Simulation summary

kermesite (Sb₂OS₂), n-type carriers by HSE06+SOC -> S (300 K, doping 1e+18 cm⁻³) -528 uV/K, S (300 K, doping 1e+19 cm⁻³) -330 uV/K, S (300 K, doping 1e+20 cm⁻³) -141 uV/K, S (300 K, doping 1e+21 cm⁻³) -12 uV/K
Ta₄Mg₉Li₁₀O₂₄ (space group P1) by a search for hops corrected in HSE06 (with a learned potential, which alone relaxed some or all structures) (remark: here with no correction for the supercell's size) -> copper interstitial migration energy along the most favorable pathway (HSE06) 2.93 eV
NbIrSn (space group F-43m) by r²SCAN -> dE_g/dP -0.6 meV/GPa, calculated bandgap volume deformation potential αV 0.10 eV, calculated rate of change of the minimum vertical gap with the natural logarithm of volume -0.11 eV, incompressibility K 187 GPa
Au₆Mg₅Sc (space group Immm) by r²SCAN -> elastic tensor component C44 51.4 GPa, elastic tensor component C55 17.9 GPa, elastic tensor component C66 53.4 GPa
Ge8Se7S (space group P-1) by r²SCAN+rVV10 -> dω/dP of the highest-frequency phonon -0.8 cm-1/GPa, Grüneisen parameter of the highest-frequency mode -0.07, lowest mode Grüneisen constant from 50 cm-1 upwards -0.22, incompressibility 26 GPa
ScAcNa₂Te₄ (space group P2/m) by r²SCAN+rVV10 -> formation enthalpy -1.48 eV atom⁻¹
C₆H₄Ag₂N₈ (space group Pna2₁), Ag vacancy defect (VAg), site 4a at 0.15 0.79 0.39 by r²SCAN+rVV10 with HSE06 band edges (remark: further charges may be stable) -> number of unpaired electrons in the 0 charge state 1, number of unpaired electrons in the -1 charge state 0.00
Mg₂LaSr (space group P4/mmm) by r²SCAN -> 4d-projected local density of states at the Fermi level per eV per strontium atom 0.79, 5d-projected local density of states at the Fermi level per eV per lanthanum atom 1.22, 4f-projected local density of states at the Fermi level per eV per lanthanum atom 0.15
2H-NbLiSe₂ by G0W0@r²SCAN, with spin-orbit coupling where it matters, averaged at 300 K, over all directions -> ⟨me*⟩ (G₀W₀) 0.58 m₀
V2W3Mo3 (space group Immm) by r²SCAN -> ε2 at 3 eV excluding the intraband (Drude) term 22, ε2 at 5 eV excluding the intraband (Drude) term 20
melt-quenched amorphous HfO₂-Ta₂O₅-Lu₂O₃ (21 mol% Ta₂O₅ and 18.9 mol% Lu₂O₃, balance HfO₂) by r²SCAN+rVV10 (remark: a learned potential made the glass) -> amorphous limit of thermal conductivity (Cahill–Pohl) at 300 K 0.84 W m-1 K-1, high-temperature limit of the Cahill-Pohl minimum thermal conductivity 0.92 W m-1 K-1, longitudinal elastic wave speed 4.40 km/s, shear wave velocity 2.33 km/s
C18H10N4 (space group C2/c) by r²SCAN+rVV10 -> electron m* (∥ c) 1.7 m₀, electron mass parallel to the b-axis 2.6 m₀, me* (⊥ bc) 21 m₀
Si3Te2Se (space group P-3m1) by r²SCAN+rVV10 -> formation enthalpy 0.22 eV atom⁻¹
ZrCdF₆ (space group Fm-3m), n-type carriers by r²SCAN+SOC -> S (600 K, doping 1e+18 cm⁻³) -538 uV/K, S (600 K, doping 1e+19 cm⁻³) -341 uV/K, S (600 K, doping 1e+20 cm⁻³) -159 uV/K, S (600 K, doping 1e+21 cm⁻³) -42 uV/K
GaIrCoTi (space group F-43m) by r²SCAN -> fractional change in magnetic moment per fractional change in volume 1.15, incompressibility K 209 GPa
InAl3Ga3P4Sb3 (space group Cm), -3% biaxial strain in the (001) plane by SevenNet-0+D3(BJ) (machine-learned potential) -> lowest zone-centre optic mode frequency (negative when imaginary) 24.01 cm⁻¹
Sr4ZrN4 (space group P-1) by r²SCAN -> isochoric specific heat capacity (298 K) 0.389 kJ/(kg K)
Zn₄Au₂Mg₃ (space group C2/m) by r²SCAN -> volume 17.6 Å³/atom
ScPdSi (space group Pnma) by r²SCAN -> relative increase in electrical resistivity with temperature at 300 K 0.36 % per K, volume resistivity at 77 K 12 μΩ·cm, lowest 8 nm nanowire resistivity among the three axes at 300 K 52 μΩ·cm, current-weighted electron mean free path at 300 K 3.1 nm, transport relaxation time τtr (Drude model, 300 K) 6.8 fs, Wiedemann–Franz electronic thermal conductivity at 300 K 10 W m-1 K-1
CaBa₂F₆ (space group I4/mmm) by HSE -> calculated Eg (direct) 8.334 eV
GaCr₃Mn₂S₈ (space group R-3m) by MACE-MPA-0 (machine-learned potential) (remark: not the ground state) -> elastic stiffness c44 18.82 GPa, Hill-averaged Poisson ratio 0.353, speed of sound (longitudinal, polycrystalline) 5.436 km/s, polycrystalline transverse sound velocity 2.594 km/s, Debye temperature ΘD from the average sound velocity 325.0 K
V2Al (space group I4/mmm) by r²SCAN -> minimum V–V interatomic distance 2.51 Å, closest V–Al contact distance 2.72 Å
Co₄Fe₅ (space group I4/mmm) by r²SCAN -> total magnetic moment per atom 2.39 μ_B/atom
Bi₃Sr₇N₂ (space group Cmmm) by r²SCAN+rVV10 -> plasma frequency 1.64 eV, r.m.s. Fermi speed 2.39 ×10⁵ m/s, λ × ρ0 50.1 ×10⁻¹⁶ Ω m², minimum plasma frequency 1.39 eV, max. plasma freq. 1.85 eV, ρλ product along the best axis 42.2 ×10⁻¹⁶ Ω m²